DFT results

Within r²SCAN, LaYMn₂Si₂C (Cm) is found to have an E_above_hull of 25 meV per atom, an E_coh per atom of 5.08 eV/atom, a DOS at the Fermi level of 0.21 per eV per atom, a Sommerfeld constant without mass enhancement of 3.50 mJ/(mol K²) and a theoretical density of 5.44 g/cm3.
Within r²SCAN, GeSi₂O₆ (C2/c) is found to have an isochoric heat capacity C_V at T = 50 K of 22.5 J/(mol K), an isochoric heat capacity C_V at T = 100 K of 54.9 J/(mol K), an isochoric heat capacity C_V at T = 200 K of 106.2 J/(mol K), an isochoric heat capacity C_V at T = 298 K of 140.4 J/(mol K), an isochoric heat capacity C_V at T = 600 K of 190.8 J/(mol K) and an isochoric heat capacity C_V at T = 1000 K of 210.6 J/(mol K).
Within GGA-PBEsol, rock-salt titanium(III) nitride (TiN) is found to have a coefficient of linear expansion at 300 K averaged over the three principal axes of 6.470 ×10⁻⁶ K⁻¹, a Grüneisen γ(300 K) of 1.785, a C_p at 300 K of 37.14 J/(mol K) and an absolute entropy at 298.15 K of 29.22 J/(mol K). In experiments on it, the linear thermal expansion coefficient is 9.35 10⁻⁶/K (δ, 293 to 1273 K), the heat capacity is 38.8 J/(mol K) (ceramic, 273 K) and the standard entropy is 30.24 J/(mol K) (osbornite, 298 K).
Within PBEsol+DMFT, ScFeRuCP (Cmc2₁) is found to have a Sommerfeld coefficient of 6.090 mJ/(mol K²).
Within r²SCAN, Y₂Sc₅Ir₃ (Cmc2₁) is found to have an E_above_hull of 36 meV per atom, an E_coh per atom of 5.73 eV/atom, a DOS at the Fermi level of 1.01 per eV per atom, a Sommerfeld constant without mass enhancement of 23.9 mJ/(mol K²), a theoretical density of 7.60 g/cm3 and a SOC-corrected formation energy of -0.754 eV/atom.
Sr₄CaAu₅ (P4/mmm) was studied in r²SCAN, where its E_above_hull equals 57 meV per atom, its E_coh per atom equals 3.41 eV/atom, its DOS at the Fermi level equals 0.66 per eV per atom, its Sommerfeld constant without mass enhancement equals 15.6 mJ/(mol K²), its theoretical density equals 8.54 g/cm3 and its SOC-corrected formation energy equals -0.768 eV/atom.
AgInSeS (Cc) was studied in r²SCAN+rVV10, quasi-harmonic to first order, at constant pressure, with the electrons' part, if any, where its constant-pressure heat capacity C_p at 300 K computed with the r2SCAN functional equals 94.4 J/(mol K).
Within r²SCAN, Fe8GaGe2 (Immm) is found to have an E_above_hull of 97 meV per atom, an E_coh per atom of 4.35 eV/atom, a DOS at the Fermi level of 0.50 per eV per atom, a Sommerfeld constant without mass enhancement of 13.1 mJ/(mol K²) and a theoretical density of 7.78 g/cm3.
Within GGA-PBEsol, cubic titanium trialuminide (TiAl3) is found to have a lowest zone-centre optic mode frequency (negative when imaginary) of 262.7 1/cm, a coefficient of linear expansion at 300 K averaged over the three principal axes of 11.62 ×10⁻⁶ K⁻¹, a Grüneisen γ(300 K) of 1.622, a C_p at 300 K of 90.92 J/(mol K) and an absolute entropy at 298.15 K of 91.52 J/(mol K). Experimentally, TiAl3 (I4/mmm) has a linear thermal expansion coefficient of 10.65 10⁻⁶/K (293 to 1143 K), a heat capacity of 98.38 J/(mol K) (298 K) and a standard entropy of 94.56 J/(mol K) (298 K).
Within PBEsol+DMFT, NbCo4Al3 (I4/mmm) is found to have a Sommerfeld coefficient of 37.728 mJ/(mol K²).
Sr₂CuPd₃P₄ (P4̄m2) (+1.5% (001) biaxial strain) was studied in PBEsol+DMFT, where its Sommerfeld coefficient equals 10.36 mJ/(mol K²).
CuIr₂O₆ (P321) was studied in r²SCAN+U, where its E_above_hull equals 71 meV per atom, its DOS at the Fermi level equals 0.58 per eV per atom, its Sommerfeld constant without mass enhancement equals 12.33 mJ/(mol K²), its theoretical density equals 9.93 g/cm3 and its SOC-corrected formation energy equals -0.855 eV/atom.
MoMn₄Ir (F4̄3m) was studied in r²SCAN, where its E_above_hull equals 284 meV per atom, its E_coh per atom equals 4.24 eV/atom, its DOS at the Fermi level equals 0.75 per eV per atom, its Sommerfeld constant without mass enhancement equals 10.62 mJ/(mol K²), its theoretical density equals 11.03 g/cm3 and its SOC-corrected formation energy equals 0.038 eV/atom.
Within r²SCAN, Mg2InGa8 (P4/mmm) is found to have an E_above_hull of 92 meV per atom, an E_coh per atom of 2.59 eV/atom, a DOS at the Fermi level of 0.33 per eV per atom, a Sommerfeld constant without mass enhancement of 8.5 mJ/(mol K²) and a theoretical density of 5.67 g/cm3.
The (0001) facet of Co₃Al₄ (R3̄m) (6.4-Å-thick slab) was studied in PBEsol+DMFT (remark: doubtful: the k-mesh, or the interpolation on it, may be too coarse), where its Sommerfeld coefficient equals 13.440 mJ/(mol K²).
Within r²SCAN, Ti₃Cu₄Sn₂ (P6̄2m) is found to have an E_above_hull of 103 meV per atom, an E_coh per atom of 4.15 eV/atom, a DOS at the Fermi level of 0.60 per eV per atom, a Sommerfeld constant without mass enhancement of 12.60 mJ/(mol K²), a theoretical density of 7.39 g/cm3 and a SOC-corrected formation energy of -0.133 eV/atom.
HfAgAu₂ (Fm3̄m) was studied in r²SCAN, where its E_above_hull equals 77 meV per atom, its E_coh per atom equals 4.39 eV/atom, its DOS at the Fermi level equals 0.52 per eV per atom, its Sommerfeld constant without mass enhancement equals 4.92 mJ/(mol K²), its theoretical density equals 15.61 g/cm3 and its SOC-corrected formation energy equals -0.390 eV/atom.
Within r²SCAN, La₂Au₄GaSn₃ (P4̄m2) is found to have an E_above_hull of 10 meV per atom, an E_coh per atom of 4.10 eV/atom, a DOS at the Fermi level of 0.36 per eV per atom, a Sommerfeld constant without mass enhancement of 8.4 mJ/(mol K²), a theoretical density of 10.53 g/cm3 and a SOC-corrected formation energy of -0.705 eV/atom.
Within r²SCAN+rVV10, Y₆SbTe₅ (C2/m) is found to have an E_above_hull of 17 meV per atom, an E_coh per atom of 4.99 eV/atom, a DOS at the Fermi level of 0.50 per eV per atom, a Sommerfeld constant without mass enhancement of 14.2 mJ/(mol K²), a theoretical density of 6.16 g/cm3 and a SOC-corrected formation energy of -1.536 eV/atom.
Within PBEsol+DMFT, CrRh₄ (I4/m) (-0.5% uniaxial deformation along [100]) is found to have a Sommerfeld coefficient of 32.520 mJ/(mol K²).
IrNiCuAl₂ (P3m1) (at a pressure of 3 GPa) was studied in PBEsol+DMFT, where its Sommerfeld coefficient equals 5.875 mJ/(mol K²).
Within r²SCAN, harmonic, LaIr₂Ge₂ (P4/nmm) is found to have a r2SCAN phonon entropy S_ph(298 K) of 187.5 J/(mol K), an ω_max(Γ) (r2SCAN, no LO-TO splitting) of 262 1/cm, a softest unstable phonon frequency calculated with the r2SCAN functional (negative, or 0 if there is none) of 0 1/cm, a lowest Γ-point optical phonon frequency (r2SCAN, negative if imaginary) of 61 1/cm, a first moment of the normalized r2SCAN phonon density of states of 143 1/cm and a zero-point energy (ZPE) calculated with r2SCAN of 26.5 meV per atom.
Hf₂Ni₂Rh₄B (I4/mmm) was studied in r²SCAN, harmonic, at constant volume, where its harmonic heat capacity at 298 K by r2SCAN equals 201.6 J/(mol K).
Within r²SCAN, Ag₈MnSe₆ (Pmn2₁) is found to have an E_above_hull of 32 meV per atom, an E_coh per atom of 2.97 eV/atom, a DOS at the Fermi level of 0.14 per eV per atom, a Sommerfeld constant without mass enhancement of 5.1 mJ/(mol K²) and a theoretical density of 6.93 g/cm3.